r2SCAN with HSE06 band edges run on K₂ZnSb(SH)S₃ in P1̄, bromine replacing sulfur (BrS), site 2i at 0.01 0.8 0.29, in equilibrium with the phases into which the crystal would decompose finished: formation energy with Fermi level at valence band top (charge +1) = -0.15 eV, formation energy with Fermi level at valence band top (charge 0) = 1.83 eV, formation energy with Fermi level at valence band top (charge -1) = 4.17 eV
r2SCAN+rVV10 with HSE06 band edges run on MoTe₂ in P6̄m2, vacant molybdenum site (VMo), site 2h at 1/3 2/3 0.32, in the growth that favours it most (remark: further charges may be stable) finished: formation energy with Fermi level at valence band top (charge +2) = 1.87 eV, formation energy with Fermi level at valence band top (charge +1) = 2.28 eV, formation energy with Fermi level at valence band top (charge 0) = 2.69 eV, formation energy with Fermi level at valence band top (charge -1) = 3.43 eV, formation energy with Fermi level at valence band top (charge -2) = 4.40 eV
r2SCAN with HSE06 band edges run on SrCF in C2/m, hydrogen interstitial (Hᵢ), in the growth that favours it most finished: formation energy with Fermi level at valence band top (charge +1) = -1.61 eV, formation energy with Fermi level at valence band top (charge 0) = 1.93 eV, formation energy with Fermi level at valence band top (charge -1) = 4.98 eV
r2SCAN with HSE06 band edges run on Ag2VO2(AsO4) in P-1, N on O's site, site 2i at 0.4 0.62 0.31, in the growth that favours it most finished: formation energy with Fermi level at valence band top (charge -1) = 5.11 eV
r2SCAN with HSE06 band edges run on Ca₅ZnO₆ in C2/m, zinc antisite on the calcium site (ZnCa), site 4g at 0 0.34 0, in the growth that favours it most (remark: further charges may be stable) finished: formation energy with Fermi level at valence band top (charge +1) = -0.69 eV, formation energy with Fermi level at valence band top (charge 0) = 0.28 eV
r2SCAN with HSE06 band edges run on InGa₃N₄ in Cm, nitrogen antisite on the indium site (NIn), in equilibrium with the phases into which the crystal would decompose finished: formation energy with Fermi level at valence band top (charge +1) = 4.66 eV, formation energy with Fermi level at valence band top (charge 0) = 6.40 eV
r2SCAN with HSE06 band edges run on benitoite-type BaSnSi₃O₉, tin antisite on the barium site (SnBa), in the growth that favours it most (remark: further charges may be stable) finished: formation energy with Fermi level at valence band top (charge -1) = 6.09 eV, formation energy with Fermi level at valence band top (charge -2) = 12.61 eV
r2SCAN with HSE06 band edges run on wurtsalt ZnZrN₂, nitrogen self-interstitial (Nᵢ), in equilibrium with the phases into which the crystal would decompose (remark: further charges may be stable) finished: formation energy with Fermi level at valence band top (charge +1) = 2.75 eV, formation energy with Fermi level at valence band top (charge 0) = 3.79 eV, formation energy with Fermi level at valence band top (charge -1) = 4.80 eV, formation energy with Fermi level at valence band top (charge -3) = 10.75 eV
r2SCAN with HSE06 band edges run on SrNb₂O₆ in P2₁/c, lanthanum replacing strontium (LaSr), in the growth that favours it most (remark: further charges may be stable) finished: formation energy with Fermi level at valence band top (charge +1) = -4.26 eV
r2SCAN with HSE06 band edges run on Sr5CaAl2O8F2 in Fmm2, Ho on Ca's site, in the growth that favours it most (remark: further charges may be stable) finished: formation energy with Fermi level at valence band top (charge +1) = -3.32 eV, formation energy with Fermi level at valence band top (charge 0) = 1.72 eV, formation energy with Fermi level at valence band top (charge -1) = 8.12 eV
r2SCAN with HSE06 band edges run on chalcopyrite CuAlS2 in I-42d, Gd on Cu's site, in the growth that favours it most finished: formation energy with Fermi level at valence band top (charge +1) = 1.99 eV, formation energy with Fermi level at valence band top (charge 0) = 3.72 eV, formation energy with Fermi level at valence band top (charge -1) = 6.56 eV, formation energy with Fermi level at valence band top (charge -2) = 9.65 eV, formation energy with Fermi level at valence band top (charge -3) = 13.34 eV
r2SCAN with HSE06 band edges run on InGa₃O₆ in P1̄, indium self-interstitial (Inᵢ), in the growth that favours it most finished: formation energy with Fermi level at valence band top (charge 0) = 5.62 eV
r2SCAN+rVV10 with HSE06 band edges run on CdZn₂Te₃ in Cc, tellurium antisite on the zinc site (TeZn), site 4a at 0.0 0.42 0.0, in the growth that favours it most finished: formation energy with Fermi level at valence band top (charge +2) = 1.16 eV, formation energy with Fermi level at valence band top (charge +1) = 1.33 eV, formation energy with Fermi level at valence band top (charge 0) = 1.92 eV, formation energy with Fermi level at valence band top (charge -1) = 3.24 eV, formation energy with Fermi level at valence band top (charge -2) = 4.81 eV
r2SCAN with HSE06 band edges run on GaVO₄ in C2/m, vacant vanadium site (Va_V), in the growth that favours it most finished: formation energy with Fermi level at valence band top (charge +3) = 2.93 eV, formation energy with Fermi level at valence band top (charge +2) = 3.44 eV, formation energy with Fermi level at valence band top (charge 0) = 5.94 eV, formation energy with Fermi level at valence band top (charge -1) = 7.63 eV, formation energy with Fermi level at valence band top (charge -2) = 10.39 eV, formation energy with Fermi level at valence band top (charge -4) = 15.41 eV
r2SCAN with HSE06 band edges run on SrSi₇N₁₀ in Pc, nitrogen self-interstitial (Nᵢ), in the growth that favours it most finished: formation energy with Fermi level at valence band top (charge -3) = 14.13 eV
r2SCAN with HSE06 band edges run on LiGaSi2O6 in C2/c, P on Si's site, in the growth that favours it most (remark: The perfect crystal gains by a distortion that a defect or a carrier set off in another calculation, so it is probably unstable at 0 K, and these numbers are for the undistorted form) finished: formation energy with Fermi level at valence band top (charge +1) = -3.12 eV, formation energy with Fermi level at valence band top (charge 0) = 2.35 eV, formation energy with Fermi level at valence band top (charge -1) = 8.11 eV
r2SCAN with HSE06 band edges run on SrAl₄O₇ in C2/c, vacant strontium site (VSr), in the growth that favours it most (remark: further charges may be stable) finished: formation energy with Fermi level at valence band top (charge -1) = 6.33 eV, formation energy with Fermi level at valence band top (charge -2) = 7.88 eV
r2SCAN+rVV10 with HSE06 band edges run on Ag₂SnTe₂S in Cmc2₁, antimony replacing tin (SbSn), in the growth that favours it most finished: formation energy with Fermi level at valence band top (charge -1) = 0.69 eV
r2SCAN with HSE06 band edges run on cubic antiperovskite Ca₃BiN, tellurium replacing bismuth (TeBi), in the growth that favours it most finished: formation energy with Fermi level at valence band top (charge +1) = -0.93 eV, formation energy with Fermi level at valence band top (charge 0) = 0.11 eV
r2SCAN+rVV10 with HSE06 band edges run on Cd₄TeSe₃ in P4̄3m, fluorine replacing selenium (FSe), in the growth that favours it most finished: formation energy with Fermi level at valence band top (charge +1) = 0.07 eV, formation energy with Fermi level at valence band top (charge -1) = 2.62 eV
r2SCAN with HSE06 band edges run on Ir₃Si₅ in P2₁/c, arsenic replacing silicon (AsSi), site 4e at 0.45 0.22 0.31, in the growth that favours it most finished: formation energy with Fermi level at valence band top (charge +1) = 0.10 eV
r2SCAN+rVV10 with HSE06 band edges run on Zn₂SnSe₄ in I4̄, manganese replacing tin (MnSn), in the growth that favours it most finished: formation energy with Fermi level at valence band top (charge +2) = 1.61 eV, formation energy with Fermi level at valence band top (charge 0) = 1.35 eV, formation energy with Fermi level at valence band top (charge -1) = 2.13 eV, formation energy with Fermi level at valence band top (charge -2) = 3.37 eV
r2SCAN with HSE06 band edges run on Ga₇BN₈ in Cm, vacant gallium site (VGa), site 4b at 0.34 0.24 0.17, in the growth that favours it most (remark: further charges may be stable) finished: formation energy with Fermi level at valence band top (charge +3) = 3.86 eV, formation energy with Fermi level at valence band top (charge +2) = 3.54 eV, formation energy with Fermi level at valence band top (charge +1) = 4.36 eV, formation energy with Fermi level at valence band top (charge 0) = 5.92 eV, formation energy with Fermi level at valence band top (charge -1) = 7.87 eV, formation energy with Fermi level at valence band top (charge -2) = 9.65 eV
r2SCAN with HSE06 band edges run on Cu3N in Pm-3m, N vacancy, in equilibrium with the phases into which the crystal would decompose finished: formation energy with Fermi level at valence band top (charge +1) = 0.27 eV, formation energy with Fermi level at valence band top (charge 0) = 1.12 eV
r2SCAN+rVV10 with HSE06 band edges run on MgCdTe2 in P3m1, Mg vacancy, in the growth that favours it most finished: formation energy with Fermi level at valence band top (charge +2) = 1.59 eV, formation energy with Fermi level at valence band top (charge -1) = 2.50 eV, formation energy with Fermi level at valence band top (charge -2) = 3.55 eV
r2SCAN with HSE06 band edges run on CaCu₂O₄ in I4₁/a, lanthanum replacing calcium (LaCa), in equilibrium with the phases into which the crystal would decompose (remark: further charges may be stable) finished: formation energy with Fermi level at valence band top (charge +1) = -1.85 eV
r2SCAN with HSE06 band edges run on Mg₂GeSe₄ in Pnma, hydrogen interstitial (Hᵢ), in the growth that favours it most finished: formation energy with Fermi level at valence band top (charge +1) = 0.24 eV, formation energy with Fermi level at valence band top (charge 0) = 2.21 eV, formation energy with Fermi level at valence band top (charge -1) = 3.71 eV
r2SCAN with HSE06 band edges run on InNbO4 in P2/c, interstitial O, in the growth that favours it most (remark: further charges may be stable) finished: formation energy with Fermi level at valence band top (charge +2) = 0.63 eV, formation energy with Fermi level at valence band top (charge +1) = 1.58 eV, formation energy with Fermi level at valence band top (charge 0) = 2.88 eV, formation energy with Fermi level at valence band top (charge -1) = 5.86 eV, formation energy with Fermi level at valence band top (charge -2) = 8.25 eV
r2SCAN+rVV10 with HSE06 band edges run on 3R-MoSeS in R3m, selenium antisite on the molybdenum site (SeMo), in the growth that favours it most finished: formation energy with Fermi level at valence band top (charge +2) = 4.44 eV, formation energy with Fermi level at valence band top (charge +1) = 3.54 eV, formation energy with Fermi level at valence band top (charge 0) = 3.45 eV, formation energy with Fermi level at valence band top (charge -1) = 4.04 eV, formation energy with Fermi level at valence band top (charge -2) = 5.15 eV, formation energy with Fermi level at valence band top (charge -3) = 7.05 eV
r2SCAN with HSE06 band edges run on Ag₆SiO₄(SeO₄) in I4₁/amd, phosphorus replacing silicon (PSi), in equilibrium with the phases into which the crystal would decompose (remark: further charges may be stable) finished: formation energy with Fermi level at valence band top (charge +1) = -0.20 eV
r2SCAN+rVV10 with HSE06 band edges run on SrIn₂S₄ in Fddd, strontium antisite on the indium site (SrIn), site 32h at 0.09 0 0.95, in the growth that favours it most (remark: further charges may be stable) finished: formation energy with Fermi level at valence band top (charge +3) = 0.59 eV, formation energy with Fermi level at valence band top (charge 0) = 2.03 eV, formation energy with Fermi level at valence band top (charge -1) = 3.05 eV
r2SCAN with HSE06 band edges run on BaP₁₀ in Cmc2₁, vacant barium site (VBa), in the growth that favours it most (remark: further charges may be stable) finished: formation energy with Fermi level at valence band top (charge 0) = 3.13 eV, formation energy with Fermi level at valence band top (charge -1) = 3.30 eV, formation energy with Fermi level at valence band top (charge -2) = 3.67 eV